{"compound": "AgAu5In4Sb4", "space_group": "P-1", "system": "at 1.5 GPa", "method": "r2SCAN", "distance from indium to the furthest atom in its first coordination sphere [Å]": 2.893, "relative volume variation [%]": -2.019}